Calculated properties

[r2SCAN] Zr5AgSb3 (zirconium silver antimonide) (P63/mcm): interband ε2 (0.5 eV) = 67, interband ε2 (0.75 eV) = 44, interband ε2 (1 eV) = 33, interband ε2 (1.25 eV) = 26, interband ε2 (1.5 eV) = 23, interband ε2 (2 eV) = 20
[r2SCAN] intermetallic Hf8RhCu3 (P4/mmm): interband ε2 (3 eV) = 17, interband ε2 (5 eV) = 10